DFT results

chalcopyrite-type BeSiP2
functional: r2SCAN
total magnetic moment per formula unit: 0.00 μB

CoNa2GeO4 (Pmn2_1)
functional: PBE+U
remark: other calculations of this phase find no net moment
total magnetic moment per formula unit: 3.00 μB

GeBrF7 (Amm2)
functional: r²SCAN+rVV10
total magnetic moment per formula unit: 0.00 μB

Zr2VGa2 (P4/mbm)
functional: r2SCAN
total magnetic moment per formula unit: 0.00 μB

Zr3GeO8 (I-42m)
functional: r²SCAN+rVV10
total magnetic moment per formula unit: 0.00 μB

NbHfSr2O6 (P2_1/c)
functional: r2SCAN
total magnetic moment per formula unit: 0.00 μB

CrSe2 (Pa-3)
functional: r²SCAN+rVV10
remark: another spin order may be lower
total magnetic moment per formula unit: 2.15 μB

OsMnSc (Imma)
functional: r2SCAN
total magnetic moment per formula unit: 0.00 μB

V2Se3Te (P-6m2)
functional: r²SCAN+D3(BJ)
remark: other calculations of this phase find no net moment
total magnetic moment per formula unit: 2.06 μB

V10Ge6C (P-31m)
functional: r2SCAN
total magnetic moment per formula unit: 1.15 μB

TiCr2AsO8 (Imm2)
functional: r2SCAN
total magnetic moment per formula unit: 0.00 μB

ZnLiGe (F-43m)
functional: r2SCAN
total magnetic moment per formula unit: 0.00 μB

Li2Y14IrO14I7Br12 (P-1)
functional: r2SCAN
total magnetic moment per formula unit: 0.00 μB

GaOF (Pna2_1)
functional: r²SCAN+D4
total magnetic moment per formula unit: 0.00 μB

Nb3O6N (Imm2)
functional: r2SCAN
total magnetic moment per formula unit: 0.00 μB

ZnTc2Zr3 (P-3m1)
functional: r2SCAN
total magnetic moment per formula unit: 0.00 μB